First-principles data

We ran r²SCAN on CaLa4Ru (P2_1/m) and found that its density is 5.40 g/cm³.
When NaAgCuAuS2 (I-4m2) is calculated with r²SCAN, the density is 6.41 g/cm³, the energy above competing phases is 84 meV/atom and the cohesive energy is 3.29 eV/atom.
We ran r²SCAN on Zr3Zn3N (Fd-3m) and found that its density is 7.29 g/cm³, its energy above competing phases is -23 meV/atom, its cohesive energy is 4.60 eV/atom and its states at Fermi level is 0.54 per eV per atom.
When amorphous Si89La6P5 oxide is calculated with r2SCAN+rVV10 (remark: a learned potential made the glass), the density is 2.486 g/cm³, the Young's modulus is 62.705 GPa, the mean coordination of the cations is 4.124, the mean bond length is 1.693 Å and the formation energy is -2.969 eV/atom.
We ran HSE on Ni6ZnCdO14 (R3) and found that its density is 5.288 g/cm³, its mean distance to the nearest neighbour is 1.845 Å, its lattice constant a is 7.362 Å, its lattice constant c is 15.13 Å, its mean distance from Zn to its 4 nearest neighbours is 2.023 Å and its mean distance from Cd to its 4 nearest neighbours is 2.119 Å.
When Sn25.2In8Ga1.7O65 glass is calculated with r2SCAN+rVV10 (remark: a learned potential made the glass), the density is 6.55 g/cm³.
When Ga8As7N (F-43m) is calculated with r²SCAN, the density is 5.39 g/cm³, the energy above competing phases is 135 meV/atom, the cohesive energy is 3.32 eV/atom and the states at Fermi level is 0.06 per eV per atom.
When Cu12Sb4S13 (I-43m) is calculated with r²SCAN, the density is 5.06 g/cm³. When it is measured, the density is 5.024 g/cm³ (tetrahedrite, 298 K, X-ray diffraction).
We ran r2SCAN+rVV10 on B–Si–Al–O glass (21.8 at.% B, 8.8 at.% Si, 7.6 at.% Al and 61.8 at.% O) (remark: a learned potential made the glass) and found that its density is 2.143 g/cm³, its Young's modulus is 45.129 GPa, its mean coordination of the cations is 3.504, its mean bond length is 1.530 Å and its formation energy is -2.737 eV/atom.
We ran r²SCAN on SrMg(CO3)2 (R-3) and found that its density is 3.36 g/cm³, its energy above competing phases is 10 meV/atom and its cohesive energy is 5.91 eV/atom.
When LaTiNi2 (Amm2) is calculated with r²SCAN, the density is 6.975 g/cm³, the mean distance to the nearest neighbour is 2.526 Å, the lattice constant a is 4.223 Å, the lattice constant b is 3.344 Å, the lattice constant c is 10.26 Å and the mean distance from the Ti site to its 7 nearest neighbours is 2.724 Å.
When In–Sn–Si–O glass (17.8 at.% In, 14.2 at.% Sn, 4.4 at.% Si and 63.7 at.% O) is calculated with r2SCAN+rVV10 (remark: a learned potential made the glass), the density is 6.24 g/cm³.
We ran GGA-PBEsol on Y5Pd2Te2 (Cmce) and found that its density is 6.63 g/cm³, its energy above competing phases is 27 meV/atom and its states at Fermi level is 0.96 per eV per atom.
When Ti3C (P-3m1) is calculated with GGA-PBEsol, the density is 4.65 g/cm³, the energy above competing phases is 52 meV/atom and the states at Fermi level is 0.61 per eV per atom.
We ran r2SCAN+rVV10 on Tl2HgSnTe4 (I-42m) and found that its density is 7.90 g/cm³, its energy above competing phases is -17 meV/atom and its cohesive energy is 2.66 eV/atom.
When MgPdAl (P6_3/mmc) is calculated with r²SCAN, the density is 5.44 g/cm³, the energy above competing phases is 55 meV/atom, the cohesive energy is 3.75 eV/atom and the states at Fermi level is 0.28 per eV per atom.
We ran r²SCAN on SrSc2IrO6 (Pnma) and found that its density is 6.19 g/cm³, its energy above competing phases is 116 meV/atom and its cohesive energy is 6.16 eV/atom.
We ran GGA-PBEsol on SmRuGe (P4/nmm) and found that its density is 8.801 g/cm³, its mean distance to the nearest neighbour is 2.666 Å, its lattice constant a is 4.270 Å, its lattice constant c is 6.709 Å and its mean distance from the Ru site to its 4 nearest neighbours is 2.484 Å.
When ZrTiN2 (R-3m) is calculated with r²SCAN, the density is 6.43 g/cm³, the energy above competing phases is 60 meV/atom, the cohesive energy is 6.88 eV/atom and the states at Fermi level is 0.39 per eV per atom.
We ran r²SCAN on ZnIn2SnSb4 (I-42m) and found that its density is 5.60 g/cm³, its energy above competing phases is 6 meV/atom, its cohesive energy is 2.64 eV/atom and its states at Fermi level is 0.00 per eV per atom.
We ran r²SCAN on cadmium oxide (Cmc2_1) and found that its density is 6.473 g/cm³, its mean distance to the nearest neighbour is 2.200 Å and its mean distance from O to its 4 nearest neighbours is 2.207 Å. Experimentally, CdO (Fm-3m) has a density of 8.1 g/cm³ (298 K).
When Ni2CoGe (F-43m) is calculated with GGA-PBEsol, the density is 9.436 g/cm³, the mean distance to the nearest neighbour is 2.423 Å, the lattice constant a is 5.596 Å and the mean distance from the Ni site to its 8 nearest neighbours is 2.423 Å.
We ran r2SCAN+rVV10 on In–Al–Zn–Sn–O glass (15.2 at.% In, 10 at.% Al, 7.6 at.% Zn, 7.2 at.% Sn and 59.9 at.% O) (remark: a learned potential made the glass) and found that its density is 5.850 g/cm³, its Young's modulus is 120.774 GPa, its mean coordination of the cations is 5.183, its mean bond length is 2.035 Å and its formation energy is -2.103 eV/atom.
When pyrochlore lutetium pyrogermanate is calculated with r²SCAN, the density is 8.47 g/cm³, the energy above competing phases is -47 meV/atom and the cohesive energy is 6.09 eV/atom.